formula; symmetry; theory; average atomic basin volume of titanium from Bader analysis [Å³]; average atomic basin volume of manganese from Bader analysis [Å³]; average atomic basin volume of silver from Bader analysis [Å³]
tetragonal AgMn4Ti5; P4/mmm; r2SCAN meta-GGA; 10.7; 17.1; 21.6